1. orthorhombic Nb3P2 [Pnma]: r²SCAN imaginary part of the interband dielectric function at 3 eV 17, imaginary part of the interband dielectric function at 5 eV 11
2. HgSn4SeTe4 [I4mm], on the lattice of PbSn4SeTe4: GGA-PBEsol (remark: doubtful: the cells may differ in a second way, such as a distortion that only some of them made, so their differences needn't come from the stated change) lowest Γ-point phonon frequency excluding acoustic modes (imaginary reported as negative) -60.73 cm-1
3. monoclinic Ti3NbB4 [Pm]: r²SCAN lightness in the CIE L*a*b* color space 75, color coordinate a* -1, CIELAB b* (+ yellow, − blue) 1, chroma C* 1
4. tetragonal Ca2CuO4 [I4/mmm]: MACE-MPA-0 (machine-learned potential) (remark: without LO-TO splitting) highest optical phonon frequency at Γ 521 cm-1
5. tetragonal Cd4Te2SeS [I-42m], Be interstitial: a hydrogen-like model (on r²SCAN+rVV10's band mass) (remark: a hydrogen-like estimate) donor ionization energy ΔE_D from the conduction band edge 0.01 eV, energy separation between the deepest defect level and the nearest band edge 0.06 eV
6. hexagonal Ba2PdCuSb2 [P-6m2]: r²SCAN+rVV10 heat of formation -0.9 eV per atom
7. monoclinic Cu5Au2Zn5 [C2/m]: r²SCAN ρλ product along the least favorable axis 9.70 ×10⁻¹⁶ Ω m²
8. tetragonal Fe7Ni3 [P4/mmm], double counting: fixed, bands: pbesol, kelvin: 600: PBEsol+DMFT at 600 K with a fixed double counting smaller of the magnetic-ion shares of the valence and conduction band edge states in DMFT, taken as 0 when no gap exists or a wide band sets it 0.00 %
9. triclinic Ca2PdV2O8 [P-1]: the Bethe-Salpeter equation (on r²SCAN's bands) S_1 exciton binding energy (BSE) 1.493 eV, first bright exciton energy above S_1 986 meV, splitting between the lowest singlet and the first non-dark singlet 986 meV, total oscillator strength of the lowest bright exciton 0.30 per nm³, oscillator strength of the first bright exciton along its strongest polarization direction 0.9 per nm³, singlet–triplet energy gap ΔE_ST 406.3 meV
10. LiMg6Ga2AlTe9 [C222]: r²SCAN+rVV10 calculated Kane energy parameter of the lowest vertical band-to-band transition 3.47 eV
11. cubic SrTiO3 [Pm-3m], O vacancy, in the growth that favours it most: r²SCAN with HSE06 band edges (remark: further charges may be stable; The perfect crystal gains by a distortion that a defect or a carrier set off in another calculation, so it is probably unstable at 0 K, and these numbers are for the undistorted form) ΔH_f (E_F = E_VBM + E_g/2) -3.12 eV
12. cubic Bi4Ir6O19 [I23]: r²SCAN net spin magnetisation including spin-orbit coupling 1.14 μB per formula unit